Computed values

La2AuIn in No. 123; DFT-r2SCAN; mean Bader charge (La): 1.34 e; mean Bader charge (Au): -1.50 e; mean Bader charge (In): -1.18 e
Si(111) covered by MoSe2(0001); r2SCAN+rVV10 with HSE06 band edges; valence offset (film less substrate): -0.25 eV; conduction offset (film less substrate): 0.04 eV
NiAs2S4 in No. 14; an optimally tuned hybrid (PBE-based); tuned share of exact exchange at short range: 23.9 %; spread of the Wannier function that it's tuned on: 2.26 Å²
glassy Al2HfO5, cobalt in an interstitial position (Co_i), mean over sites; DFT-HSE06 (remark: this method missed its lab check; a learned potential made the glass); vertical level above valence band (charge +4 to +3): 1.09 eV; vertical level below conduction band (charge +4 to +3): 4.69 eV; vertical level above valence band (charge +3 to +2): 2.50 eV; vertical level below conduction band (charge +3 to +2): 3.23 eV; vertical level above valence band (charge +2 to +1): 4.88 eV; vertical level below conduction band (charge +2 to +1): 0.85 eV